Simulation summary

ruthenium disulphide (space group P63/mmc, #194)
functional: TPSS
remark: doubtful: it includes the strain energy of another functional's geometry
total energy with respect to the pyrite-type structure: 398.6 meV atom⁻¹